DFT results

With PET-OMAD-S (machine-learned potential), we obtain for Cd<sub>2</sub>SeTe (space group #115) a unit cell volume of 124.4 Å³, a number of formula units Z of 1 and a volume per atom of 31.10 Å³.

With rigid-ion Morse (force field), we obtain for fluorite-type SiO<sub>2</sub> a unit cell volume of 98.21 Å³, a number of atoms in the cell of 12 and a volume per atom of 8.184 Å³.

With PET-OMAD-S (machine-learned potential), we obtain for GeSi<sub>2</sub>N<sub>4</sub> (space group #11) a unit cell volume of 155.2 Å³, a number of formula units Z of 2 and a volume per atom of 11.09 Å³.

With DFT (LDA), we obtain for Zn<sub>4</sub>S<sub>3</sub>Se (space group #156) a unit cell volume (8 atoms) of 154.1 Å³ and a volume per atom of 19.27 Å³.